First-principles data

VAgAl (P4/nmm)
functional: r²SCAN
ρ_calc: 6.79 g/cm3
E_coh: 3.88 eV atom⁻¹
total DOS at the Fermi energy: 0.41 per eV per atom

cubic TbHg(110) on a monoclinic Cu2GeS3(010) substrate
functional: r2SCAN+rVV10
remark: this method failed a lab check: work of separation
interfacial work of separation: 2.25 J/m²